Computed values

At the r²SCAN+U level, SrMgV(PO4)2 in P-1 shows a second-order elastic constant C24 of 1.2 GPa, a second-order elastic constant C25 of 5.2 GPa, a second-order elastic constant C26 of 12.7 GPa, a second-order elastic constant C34 of 0.7 GPa, a second-order elastic constant C35 of 8.8 GPa and a second-order elastic constant C36 of 3.9 GPa.
According to r²SCAN, NaCl-type ErAs has a second-order elastic constant C11 of 204 GPa, a second-order elastic constant C12 of 26.9 GPa and a second-order elastic constant C44 of 48.5 GPa.
According to r²SCAN, Cs2Zn3Te4 in Ibam (temperature: 300) has a LTC in the direction of easiest heat flow at room temperature from the phonon Boltzmann equation at the r2SCAN level of 0.85 W/mK, an isotropic average of the lattice thermal conductivity tensor at room temperature without isotopic disorder (phonon Boltzmann equation, r2SCAN meta-GGA) of 0.72 W/mK, a four-phonon scattering fraction for heat-carrying modes at room temperature from the Boltzmann transport equation with r2SCAN of 16.7 %, a mean free path above which phonons carry half of the heat at room temperature (Boltzmann transport, r²SCAN) of 10.7 nm, an a-axis lattice thermal conductivity at room temperature (r2SCAN, phonon BTE) of 0.85 W/mK and a r2SCAN lattice thermal conductivity κ_L in the b direction at room temperature from the phonon Boltzmann equation of 0.80 W/mK.
According to r²SCAN, Ir2Zn2Ga in P4/mbm has a V_zz(Zn) of 6.50 ×10²¹ V/m², a η of the EFG at Zn of 0.81, a Zn quadrupolar coupling constant C_Q (absolute value) of 19.2 MHz, a highest Zn NQR frequency of 5.23 MHz, a V_zz(Ga) of 20.5 ×10²¹ V/m² and a η of the EFG at Ga of 0.00.
At the r²SCAN+U level, Fe3TcO6 in R32 shows an atomic volume of 10.5 Å^3/atom.
According to r²SCAN with HSE06 band edges, the Pd3Al/a-ZrO2 interface (remark: a learned potential made the glass; doubtful) has a hole injection barrier of 3.50 eV.
At the r²SCAN+rVV10 level, Rb2AgIrCl6 in Fm-3m shows a valence-band separation E_v1 − E_v2 of 0.00 eV.
According to HSE06, Mg6W3O14N in Cm (intermediate pair) has a cell parameter a of 10.17 angstrom, a lattice constant b of 11.40 angstrom, a cell parameter along the c axis of 10.07 angstrom and a shortest N···N pair distance d_min of 3.159 angstrom.
According to HISS, LiY2Cu2 in P4/mbm (at a pressure of 2 GPa) (remark: doubtful) has a density of states within about 0.2 eV of the Fermi energy of 0.713 states/eV per atom.
At the r²SCAN level, Y2NiPt3Ga2 in P3m1 shows a plasma energy ħω_p of 4.68 eV, an rms band velocity at the Fermi level of 5.60 ×10⁵ m/s, an electrical resistivity times electron MFP of 13.8 ×10⁻¹⁶ Ω m², a minimum plasma frequency of 3.56 eV, a largest intraband plasma frequency of 5.15 eV and a resistivity scaling figure of merit ρλ for the best axis of 11.6 ×10⁻¹⁶ Ω m².
At the r²SCAN+rVV10 level, fcc Pd(111)/fergusonite GdNbO4(010) (remark: this method failed a lab check: work of separation) shows a work of separation (WoS) of 0.890 J/m^2.
According to r²SCAN+rVV10, the Te_Zn–Zn_Te double antisite in ZnTe (charge: 0) has an energy cost of swapping two nearby atoms of 5.56 eV.
According to HSE06, an As-on-N substitution next to a Ge-on-Ga substitution (As_N–Ge_Ga) in GaN has an E_bind ((As_N–Ge_Ga)⁺ from As_N⁰ + Ge_Ga⁺, > 0 is attractive) of 0.15 eV.
According to r²SCAN+U+rVV10, K3Na3VCl8 in R-3m has a net magnetization of 0.088 T.
According to r²SCAN, K2PtSe2 in Cmc21 (cell parameters taken from K2PtS2) has a mean nearest-neighbor separation of 2.731 angstrom and an avg. NN distance at the Se site (2 neighbors) of 2.455 angstrom.
At the r²SCAN+U level, Hf2MoO6 in P-1 shows a net magnetization of 0.23 T.
At the r²SCAN level, Ba3Zn2P4 in C2/m shows a cell parameter a of 16.58 angstrom, a lattice constant b of 4.368 angstrom, a cell parameter along the c axis of 7.042 angstrom, a crystallographic density D_x of 4.747 g cm⁻³, a mean nearest-neighbor separation of 2.675 angstrom and a conventional unit-cell parameter β of 113.8 °.
At the HSE06 + SOC level, trirutile Bi2MgO6 shows an undoped electrical conductivity over relaxation time along the a axis at 600 K of 0.00012 ×10¹⁸ per Ω m s, an undoped electrical conductivity over relaxation time along the a axis at 900 K of 0.0075 ×10¹⁸ per Ω m s, a relaxation-time-normalized electrical conductivity of the undoped crystal parallel to the c axis at 600 K of 0.00013 ×10¹⁸ per Ω m s and a relaxation-time-normalized electrical conductivity of the undoped crystal parallel to the c axis at 900 K of 0.0085 ×10¹⁸ per Ω m s.
According to r²SCAN, RbTaF3 in Pm-3m has a density of states within about 0.2 eV of the Fermi energy of 1.123 states/eV per atom.
At the r²SCAN level, Cs15Au16 in Pmm2 shows a crystallographic density D_x of 6.70 g cm⁻³, a decomposition energy ΔE_d (compound minus competing phases) of 48 meV atom⁻¹, a crystal binding energy relative to isolated atoms of 2.41 eV atom⁻¹ and a N(E_F) of 0.21 per eV per atom.
According to r²SCAN+rVV10, P42/mnm MoO2(101) on Pm-3n Cr3Si(111) has a work of separation (WoS) of 3.80 J/m^2 and a shortest interatomic distance across the interface of 1.79 angstrom.
Experiment gives SiO2 (amorphous, fused silica) a band gap of 8.9 eV. At the HSE06 level, SiO2 in C2/m shows a theoretical band-gap energy of 7.52 eV.
At the HSE06 level, an Al-on-Si substitution (Al_Si) in Ge3SiO8 in P3221 (remark: further charges may be stable) shows an ε(0/−) − E_v of 1.47 eV and an E_c − ε(0/−) of 4.48 eV.
At the DD-RSH-CAM with spin-orbit coupling level, Bi3TaO7 in P-1 shows a theoretical band-gap energy of 4.39 eV.